DFT results

crystal & symmetry & case & functional & remark & change in total supercell magnetisation on introducing a vacancy [μB] \\
\hline
bixbyite-type Zr$_2$ON$_2$ & No. 73 & neutral N vacancy & r2SCAN & unsure & 0.00 \\